{"compound": "Bi4LiPt3Sr2", "space_group": "P-4m2, tetragonal", "method": "HSEsol", "density of states N(E) averaged over approximately EF ± 0.2 eV [states/eV per atom]": 0.300}
{"compound": "AuNi2Si", "space_group": "P4/mmm, tetragonal", "system": "at the lattice parameters of Ni2AuGa", "method": "hybrid DFT (HSE06)", "remark": "doubtful", "density of states N(E) averaged over approximately EF ± 0.2 eV [states/eV per atom]": 0.373, "largest single-site spin moment (m_max) [μ_B]": 0.259}
{"compound": "AlMnPd6", "space_group": "P4/mmm", "method": "DFT-LDA", "density of states N(E) averaged over approximately EF ± 0.2 eV [states/eV per atom]": 0.845, "spin polarization near EF [%]": 4.29, "largest single-site spin moment (m_max) [μ_B]": 3.540}
{"compound": "Cu3Ge2Sc3Si", "space_group": "P-62m, hexagonal", "method": "hybrid DFT (HSE06)", "density of states N(E) averaged over approximately EF ± 0.2 eV [states/eV per atom]": 0.108}
{"compound": "Hf2ZrN2", "space_group": "R-3m", "method": "OFR2", "density of states N(E) averaged over approximately EF ± 0.2 eV [states/eV per atom]": 0.335}
{"compound": "Hg4PbSSe4", "space_group": "R3m, rhombohedral", "method": "hybrid DFT (HSE06)", "density of states N(E) averaged over approximately EF ± 0.2 eV [states/eV per atom]": 0.173}
{"compound": "Br3HgRb", "space_group": "Pm-3m, cubic", "method": "optB86b-vdW", "density of states N(E) averaged over approximately EF ± 0.2 eV [states/eV per atom]": 0.181}
{"compound": "AlMn", "space_group": "Pm-3m, cubic", "system": "+0.5% isotropic strain within the (110) plane", "lab value": "unstrained AlMn (τ, P4/mmm): ordered moment 1.94 μB (for Mn)", "method": "hybrid DFT (HSE06)", "density of states N(E) averaged over approximately EF ± 0.2 eV [states/eV per atom]": 0.299, "spin polarization near EF [%]": -45.40, "largest single-site spin moment (m_max) [μ_B]": 3.761}
{"compound": "FeGaY", "space_group": "P4/nmm, tetragonal", "system": "+2% (110) biaxial strain, out-of-plane dimension fixed", "method": "DFT (r2SCAN)", "density of states N(E) averaged over approximately EF ± 0.2 eV [states/eV per atom]": 0.572, "strain energy [meV/atom]": 8.456, "mean biaxial stress (tension positive) [GPa]": 3.640}
{"compound": "D019 Ti3In", "space_group": "P63/mmc", "system": "+1% biaxial strain in the (0001) plane, other dimensions held", "method": "DFT (PBEsol)", "density of states N(E) averaged over approximately EF ± 0.2 eV [states/eV per atom]": 1.002, "strain energy [meV/atom]": 1.549, "mean biaxial stress (tension positive) [GPa]": 2.661}
{"compound": "AsAuSr", "space_group": "P-6m2, hexagonal", "system": "+1.2% isotropic strain within the (0001) plane", "method": "TM", "density of states N(E) averaged over approximately EF ± 0.2 eV [states/eV per atom]": 0.220, "average electron speed at the Fermi level [10⁵ m/s]": 3.841, "strain energy [meV/atom]": 3.964, "mean biaxial stress (tension positive) [GPa]": 2.169}
{"compound": "Ti", "space_group": "P6/mmm", "system": "+1.2% uniaxial strain along [1-100]", "method": "DFT (PBEsol)", "remark": "doubtful: the average over energy may be far from the value at the Fermi level itself, and can even change the other way", "density of states N(E) averaged over approximately EF ± 0.2 eV [states/eV per atom]": 0.996}
{"compound": "CNSi2Zr4", "space_group": "P-3m1, trigonal", "method": "DFT (r2SCAN)", "density of states N(E) averaged over approximately EF ± 0.2 eV [states/eV per atom]": 0.363}
{"compound": "CrIr2Ru", "space_group": "P4/mmm, tetragonal", "system": "at the lattice parameters of NbRuIr2", "method": "DFT (r2SCAN)", "remark": "doubtful", "density of states N(E) averaged over approximately EF ± 0.2 eV [states/eV per atom]": 0.884, "average electron speed at the Fermi level [10⁵ m/s]": 4.626, "spin polarization near EF [%]": 17.19, "arithmetic mean of the Voigt and Reuss shear moduli [GPa]": 147.6, "isotropic Young's modulus in the Voigt–Reuss–Hill (VRH) scheme [GPa]": 351.6, "elastic stiffness constant C11 [GPa]": 332.7}
{"compound": "Nb6TaTi", "space_group": "Amm2, orthorhombic", "system": "at the lattice parameters of TiTaW6", "method": "SG4", "density of states N(E) averaged over approximately EF ± 0.2 eV [states/eV per atom]": 1.415}
{"compound": "InLaMgSr(110)", "space_group": "F-43m, cubic", "system": "14.0-Å-thick slab", "method": "DFT (PBEsol)", "density of states N(E) averaged over approximately EF ± 0.2 eV [states/eV per atom]": 0.716}